Computed values

CHf₃Si in #221 by PBEsol -> cell volume (5 atoms) 83.74 Å³
In2O2IBr in Pmm2 by r2SCAN+rVV10 -> cell volume (6 atoms) 136.1 Å³
manganese cobalt phosphide MnCoP in #189 by PBEsol -> cell volume (9 atoms) 97.55 Å³, volume per atom 10.84 Å³
gallium aluminum antimonide GaAl₄Sb₅ in #44 by r2SCAN+rVV10 -> cell volume (20 atoms) 581.0 Å³, volume per atom 29.05 Å³
Fe₂MnAl intermetallic in #139 by r2SCAN -> cell volume 101.1 Å³, number of formula units Z 2
Na₂B₂O₄(OH)₄·6H₂O in #2 by r2SCAN+rVV10 -> cell volume (Z = 1) 277.8 Å³
scandium niobium iron silicide ScNbFeSi₂ in #12 by r2SCAN -> cell volume (Z = 4) 302.5 Å³
Cl₃FK₂Sn in #9 by r2SCAN -> cell volume (Z = 4) 768.9 Å³, volume per atom 27.46 Å³